Task: estimate the r2SCAN meta-GGA result for BiIn14Mg (Amm2).
Answer: 5s-projected local density of states at the Fermi level per eV per indium atom 0.12, 5p-projected local density of states at the Fermi level per eV per indium atom 0.29, 6s-projected local density of states at the Fermi level per eV per bismuth atom 0.042 and 6p-projected local density of states at the Fermi level per eV per bismuth atom 0.40

In experiments on ZnSiP2 (I-42d), the electron mass is 0.4 m_e (single crystal).
Q: What does GLLB-SC give for chalcopyrite ZnSiP2 (I-42d)?
A: The effective mass of electrons is 0.38 m0.

Q: What does r2SCAN meta-GGA give for C2OSe3Y6 (C2/m)?
A: The absorptive part of the interband relative permittivity at 0.5 eV is 14, the absorptive part of the interband relative permittivity at 0.75 eV is 4.1, the absorptive part of the interband relative permittivity at 1 eV is 3.0, the absorptive part of the interband relative permittivity at 1.25 eV is 2.0, the absorptive part of the interband relative permittivity at 1.5 eV is 2.9 and the absorptive part of the interband relative permittivity at 2 eV is 4.1.

Task: estimate the r2SCAN meta-GGA result for antimony-121 Mössbauer spectra of C2Nb4SbSn (P-6m2).
Answer: chemical isomer shift of antimony with respect to InSb 0.55 mm/s, antimony nuclear quadrupole coupling e²Qq 7.51 mm/s, principal EFG component Vzz at the Sb site -17.1 ×10²¹ V/m² and ηQ(Sb) 0.00

Task: estimate the r2SCAN meta-GGA result for TaNb2W2 (Cmcm).
Answer: elastic modulus c44 85.5 GPa, elastic modulus c55 39.6 GPa and elastic modulus c66 47.6 GPa

Q: What does r2SCAN meta-GGA give for O4SiZr (I4_1/amd)?
A: The magnetization M is 0.00 Bohr magnetons per atom.

Q: What does r²SCAN+D3(BJ) give for GaInSSe (Pm)?
A: The hole effective mass mh* harmonically averaged over directions is 0.341 m0.

Task: estimate the rev-vdW-DF2 result for HfPt2S8Sn (C2/m).
Answer: cell volume per atom 20.4 Å^3/atom

Task: estimate the r2SCAN meta-GGA result for Ag2BaF8Pb (I-4).
Answer: hull distance 55 meV/atom, cohesive energy of the solid 3.79 eV atom⁻¹, mass density 6.03 g/cc and formation enthalpy with spin-orbit coupling -2.296 eV atom⁻¹

Q: What does r²SCAN+rVV10 give for As4Ba9S15 (R3m)?
A: The Ba 5p orbital occupancy per atom is 6.0, the DOS-weighted average of E − E_VBM over occupied Ba 5p states is -11.99 eV, the As 4s orbital occupancy per atom is 1.8, the DOS-weighted average of E − E_VBM over occupied As 4s states is -10.32 eV, the As 4p orbital occupancy per atom is 2.8 and the S 3p orbital occupancy per atom is 5.1.

Q: What does r2SCAN meta-GGA give for Fe2V3 (P4/mmm)?
A: The free-carrier plasma frequency is 4.31 eV, the rms electron group velocity at EF is 3.38 ×10⁵ m/s, the ρ0λ product is 9.79 ×10⁻¹⁶ Ω m², the lowest Drude plasma frequency is 3.32 eV, the highest plasma frequency ωp in any direction is 4.73 eV and the ρ × λ (best axis) is 8.22 ×10⁻¹⁶ Ω m².

Q: What does r²SCAN+rVV10 with HSE06 band edges give for the rhombohedral RbSmO2(0001)/half-Heusler LiAlSi(100) heterointerface (remark: 4f levels left out)?
A: The valence-band edge of RbSmO2 above that of LiAlSi is -0.341 eV and the conduction-band edge of RbSmO2 above that of LiAlSi is 4.08 eV.

Q: What does HSE06 hybrid DFT give for Cs5F4Cl (C2/m)?
A: The computed Eg (direct) is 6.460 eV.

Task: estimate the HSE06 hybrid DFT result for CrO4Pd (I4_1md) (remark: doubtful).
Answer: computed band gap Eg 0.70 eV

Task: estimate the GGA-PBEsol result for AsAu2O8P (C2) ([010] axis strained uniaxially by +1.2%) (remark: without LO-TO splitting).
Answer: highest phonon wavenumber at q = 0 (without LO–TO splitting) 1011 1/cm

Task: estimate the HSE06 hybrid DFT result for OsP4 (C222_1).
Answer: lowest q = 0 optical phonon frequency ν_opt (minus sign if imaginary) 134.4 1/cm